Simulation summary

MgNb2Ni3Sb4 [I-42d, No. 122]; r²SCAN; total spin moment 0.00 μB per formula unit
Na2Mg(CO3)2 [R-3, No. 148]; HSE06; total magnetic moment 0.00 μB/formula unit
CoFeCrO4 [Imma, No. 74]; r2SCAN+U; net moment 2.00 μB/formula unit
TlSrPS4 [Pnma, No. 62]; r²SCAN; magnetic moment per formula unit 0.00 μB
scheelite-type NaTcO4 [I41/a]; PBE; total spin moment 0.00 μB/formula unit
cubic rubidium lead tribromide [Pm-3m, No. 221]; r2SCAN+rVV10; magnetic moment per formula unit 0.00 μB
M-fergusonite terbium niobate; TASK (remark: other calculations of this phase find no net moment); total magnetic moment 6.0 μB per formula unit
orthorhombic potassium magnesium chloride; r²SCAN; net moment 0.00 μB/formula unit
KMnPO4·H2O [Pmn21]; r2SCAN+U; total spin moment 0.00 μB/formula unit
CaSc2S4 [Cmcm, No. 63]; r²SCAN; magnetic moment per formula unit 0.00 μB
antiperovskite ZnCo3N; PBEsol; total spin moment per formula unit 2.32 μB
VMn2Si [Fm-3m]; PBE; total magnetic moment 0.93 μB per formula unit